Computed values

When CNbTa [P3m1] is calculated with DFT-r2SCAN, the interband ε2 (3 eV) is 16 and the interband ε2 (5 eV) is 13.
We ran DFT-r2SCAN on Mg<sub>6</sub>PdSb<sub>2</sub> [P-62m] and found that its interband ε2 (0.5 eV) is 22, its interband ε2 (0.75 eV) is 19, its interband ε2 (1 eV) is 23, its interband ε2 (1.25 eV) is 20, its interband ε2 (1.5 eV) is 14 and its interband ε2 (2 eV) is 19.
We ran DFT-r2SCAN on AlMgPd<sub>5</sub> [P4/mmm] and found that its interband ε2 (0.5 eV) is 42, its interband ε2 (0.75 eV) is 29, its interband ε2 (1 eV) is 21, its interband ε2 (1.25 eV) is 20, its interband ε2 (1.5 eV) is 19 and its interband ε2 (2 eV) is 18.
When Sc2RuGe2 [P4/mbm] is calculated with DFT-r2SCAN, the interband ε2 (0.5 eV) is 38, the interband ε2 (0.75 eV) is 17, the interband ε2 (1 eV) is 17, the interband ε2 (1.25 eV) is 17, the interband ε2 (1.5 eV) is 13 and the interband ε2 (2 eV) is 18.
We ran DFT-r2SCAN on CuAu6Zn2 [C2/m] and found that its interband ε2 (0.5 eV) is 74, its interband ε2 (0.75 eV) is 50, its interband ε2 (1 eV) is 33, its interband ε2 (1.25 eV) is 18, its interband ε2 (1.5 eV) is 8.9 and its interband ε2 (2 eV) is 4.1.
We ran DFT-r2SCAN on Bi<sub>2</sub>IrZr<sub>6</sub> [P-62m] and found that its interband ε2 (3 eV) is 13 and its interband ε2 (5 eV) is 11.
We ran DFT-r2SCAN on ScNi2Al4 [Pnma] and found that its interband ε2 (3 eV) is 17 and its interband ε2 (5 eV) is 9.9.
We ran DFT-r2SCAN on Ca<sub>3</sub>Sn<sub>3</sub>Zn<sub>2</sub> [Cmcm] and found that its interband ε2 (0.5 eV) is 13, its interband ε2 (0.75 eV) is 24, its interband ε2 (1 eV) is 22, its interband ε2 (1.25 eV) is 17, its interband ε2 (1.5 eV) is 24 and its interband ε2 (2 eV) is 27.
When Hf5O2N5 [C2/m] is calculated with DFT-r2SCAN, the interband ε2 (0.5 eV) is 1.4, the interband ε2 (0.75 eV) is 2.0, the interband ε2 (1 eV) is 2.5, the interband ε2 (1.25 eV) is 1.8, the interband ε2 (1.5 eV) is 2.9 and the interband ε2 (2 eV) is 3.4.
When Au<sub>2</sub>BiSr [Fm-3m] is calculated with r2SCAN+rVV10, the interband ε2 (3 eV) is 7.5 and the interband ε2 (5 eV) is 6.7.
When Au<sub>2</sub>CaSb [Fm-3m] is calculated with DFT-r2SCAN, the interband ε2 (3 eV) is 9.7 and the interband ε2 (5 eV) is 7.4.
We ran DFT-r2SCAN on elemental silver (Ag) [Im-3m] and found that its interband ε2 (3 eV) is 0.75 and its interband ε2 (5 eV) is 3.7.
When Hf<sub>2</sub>NbZn [P4/mmm] is calculated with DFT-r2SCAN, the interband ε2 (3 eV) is 14 and the interband ε2 (5 eV) is 8.5.
When HfN<sub>4</sub>Sc<sub>4</sub> [R-3m] is calculated with DFT-r2SCAN, the interband ε2 (3 eV) is 2.2 and the interband ε2 (5 eV) is 6.4.
We ran DFT-r2SCAN on Cu<sub>2</sub>Gd<sub>2</sub>Tl [Cmmm] and found that its interband ε2 (3 eV) is 11 and its interband ε2 (5 eV) is 5.8.
When Cu<sub>3</sub>La<sub>2</sub>Zn<sub>5</sub> [P-4m2] is calculated with DFT-r2SCAN, the interband ε2 (0.5 eV) is 99, the interband ε2 (0.75 eV) is 60, the interband ε2 (1 eV) is 47, the interband ε2 (1.25 eV) is 34, the interband ε2 (1.5 eV) is 22 and the interband ε2 (2 eV) is 15.
We ran DFT-r2SCAN on As<sub>2</sub>CaCu [Pnma] and found that its interband ε2 (0.5 eV) is 38, its interband ε2 (0.75 eV) is 26, its interband ε2 (1 eV) is 16, its interband ε2 (1.25 eV) is 10, its interband ε2 (1.5 eV) is 8.5 and its interband ε2 (2 eV) is 6.1.
When IrYZr [Pnma] is calculated with DFT-r2SCAN, the interband ε2 (3 eV) is 14 and the interband ε2 (5 eV) is 11.
We ran r2SCAN+rVV10 on Bi<sub>5</sub>Sr<sub>2</sub>Zn [I4mm] and found that its interband ε2 (0.5 eV) is 107, its interband ε2 (0.75 eV) is 67, its interband ε2 (1 eV) is 49, its interband ε2 (1.25 eV) is 32, its interband ε2 (1.5 eV) is 24 and its interband ε2 (2 eV) is 13.
When Se<sub>6</sub>Y<sub>5</sub> [C2/m] is calculated with r2SCAN+rVV10, the interband ε2 (0.5 eV) is 1.3, the interband ε2 (0.75 eV) is 20, the interband ε2 (1 eV) is 8.7, the interband ε2 (1.25 eV) is 3.9, the interband ε2 (1.5 eV) is 1.9 and the interband ε2 (2 eV) is 0.98.
When CuGaNiSc [F-43m] is calculated with DFT-r2SCAN, the interband ε2 (0.5 eV) is 64, the interband ε2 (0.75 eV) is 34, the interband ε2 (1 eV) is 19, the interband ε2 (1.25 eV) is 33, the interband ε2 (1.5 eV) is 21 and the interband ε2 (2 eV) is 15.
We ran DFT-r2SCAN on HfMg<sub>3</sub>Rh<sub>4</sub> [P4/mmm] and found that its interband ε2 (0.5 eV) is 41, its interband ε2 (0.75 eV) is 42, its interband ε2 (1 eV) is 25, its interband ε2 (1.25 eV) is 19, its interband ε2 (1.5 eV) is 21 and its interband ε2 (2 eV) is 20.
When As<sub>2</sub>S<sub>3</sub>Sn<sub>6</sub>Te [C2/m] is calculated with r2SCAN+rVV10, the interband ε2 (0.5 eV) is 31, the interband ε2 (0.75 eV) is 25, the interband ε2 (1 eV) is 19, the interband ε2 (1.25 eV) is 22, the interband ε2 (1.5 eV) is 28 and the interband ε2 (2 eV) is 30.
When Ga<sub>2</sub>RuTh [P2<sub>1</sub>/m] is calculated with DFT-r2SCAN, the interband ε2 (0.5 eV) is 46, the interband ε2 (0.75 eV) is 34, the interband ε2 (1 eV) is 26, the interband ε2 (1.25 eV) is 23, the interband ε2 (1.5 eV) is 26 and the interband ε2 (2 eV) is 26.